{"formula": "Ag1 Au3 Cu2", "sg": "P4/mmm, #123", "xc": "HISS+SOC", "remark": "doubtful: it relaxed to a cell whose proportions differ from the given one's by over 8%", "cell volume per atom [Å³/atom]": 15.5}